SevenNet-0 (machine-learned potential) gives PbSnHfRuO₆ [F4̄3m, no. 216] a cell volume of 533.4 Å³ and a number of atoms in the cell of 40. DFT-PBEsol predicts that W2MoSi6 [C222] has a cell volume of 238.8 Å³, a number of atoms in the cell of 18 and a volume per atom of 13.26 Å³. DFT-r2SCAN gives CaNi₆In₆ [Immm, no. 71] a cell volume (Z = 2) of 426.4 Å³. DFT-r2SCAN predicts that CrCo₃ [P6̄m2, no. 187] has a cell volume of 43.16 Å³ and a number of atoms in the cell of 4. rSCAN gives Ta₂CN [P3̄m1, no. 164] a cell volume of 130.2 Å³ and a number of atoms in the cell of 12. MACE-MPA-0+D3(BJ) (machine-learned potential) predicts that CuPt-ordered InGaAs2 [R3m] has a cell volume (hexagonal axes) of 310.3 Å³ and a number of formula units Z of 3. r²SCANh gives KUVO₆ [Cmme, no. 67] a cell volume of 708.1 Å³, a number of atoms in the cell of 36 and a volume per atom of 19.67 Å³. DFT-r2SCAN predicts that barium vanadium sulfide [Pnma, no. 62] has a cell volume of 474.6 Å³, a number of atoms in the cell of 20 and a volume per atom of 23.73 Å³. DFT-r2SCAN predicts that CsK₂OsO₄ [I4̄m2, no. 119] has a cell volume (Z = 2) of 317.8 Å³. rSCAN gives Y3ZrO [Pm-3m] a cell volume (Z = 1) of 113.0 Å³. r²SCAN+rVV10 gives K₃SbO [P1̄, no. 2] a cell volume of 893.7 Å³ and a number of formula units Z of 6. PET-OMat-S (machine-learned potential) gives BaSn₂Te₃ [C2/c, no. 15] a cell volume of 1003 Å³ and a number of formula units Z of 4.